DFT results

At the r2SCAN level, Cu5Y4Zr [P4/mmm, No. 123] shows a real permittivity ε′ at 633 nm of -3.3 and an imaginary dielectric function ε_2(633 nm) of 8.1.
At the r2SCAN level, Au2HfPd2 [C2/m, No. 12] shows a real permittivity ε′ at 633 nm of 9.1 and an imaginary dielectric function ε_2(633 nm) of 21.
At the r2SCAN level, Ir2Rh3V3 [Immm, No. 71] shows a real permittivity ε′ at 633 nm of -0.16 and an imaginary dielectric function ε_2(633 nm) of 49.
According to r2SCAN, GeMgRh [Pnma, No. 62] has a real permittivity ε′ at 633 nm of -4.4 and an imaginary dielectric function ε_2(633 nm) of 17.
According to r2SCAN, Co3ScSi2 [P6/mmm, No. 191] has a real permittivity ε′ at 633 nm of -2.2 and an imaginary dielectric function ε_2(633 nm) of 12.
According to r2SCAN, Ni2RhSe4 [P-1, No. 2] has a real permittivity ε′ at 633 nm of 2.2 and an imaginary dielectric function ε_2(633 nm) of 19.
At the r2SCAN level, manganese diboride (MnB2) [Pmmn, No. 59] shows a real permittivity ε′ at 633 nm of 13 and an imaginary dielectric function ε_2(633 nm) of 19.
At the r2SCAN level, Ca2GaRh5Si2 [P4/mbm, No. 127] shows a real permittivity ε′ at 633 nm of 1.9 and an imaginary dielectric function ε_2(633 nm) of 18.